First-principles data

## barium nickel platinum oxide (Ba₂NiPtO₆) (P-3m1, no. 164)
r²SCAN+rVV10 results
magnetic moment: 0.00 μB per formula unit

## nickel titanium oxide (NiTi₂O₆) (P4₂/mnm, no. 136)
r2SCAN results
total magnetic moment per formula unit: 0.00 μB

## Co4Ni3 (I4/mmm)
PBEsol results
total magnetic moment: 8.39 μB/formula unit

## intermetallic Mg₃Ru (Pm-3m, no. 221)
r2SCAN results
total magnetic moment per formula unit: 1.41 μB

## cesium zinc phosphide (Cs₄ZnP₂) (R-3m, no. 166)
r²SCAN+rVV10 results
total magnetic moment: 0.00 μB/formula unit

## LiAgFeNi3O8 (R3m)
r2SCAN results
remark: another spin order may be lower
total spin moment: 2.93 μB/formula unit

## iron thallium phosphide (Fe₂TlP₂) (I4/mmm, no. 139)
r2SCAN results
total spin moment per formula unit: 0.00 μB

## intermetallic PuAl₂ (P6/mmm, no. 191)
HISS results
remark: not the ground state
total spin moment per formula unit: 5.24 μB

## nickel beryllium boride (NiBeB) (Cmcm, no. 63)
PBE results
total magnetic moment: 0.00 μB per formula unit

## magnesium zinc gallium nitride (MgZn₂GaN₃) (Cm, no. 8)
r2SCAN results
total spin moment per formula unit: 0.00 μB

## barium zinc antimonide (BaZnSb₂) (I4/mmm, no. 139)
optB86b-vdW results
magnetic moment: 0.00 μB/formula unit

## rhombohedral Sb2Te3 (R-3m)
optB86b-vdW results
total spin moment: 0.00 μB per formula unit

## strontium copper arsenide (SrCu₂As₄) (Fddd, no. 70)
r2SCAN results
net moment per formula unit: 0.00 μB

## Na3Ce2ScSe6 (C2/m)
r²SCAN+rVV10 results
total magnetic moment: 0.00 μB/formula unit

## chalcopyrite CuGaTe₂
HSE06+D3 results
M_tot: 0.00 μB per formula unit

## pyrite-type N₂Si
r²SCAN+rVV10 results
net magnetic moment: 0.00 μB per formula unit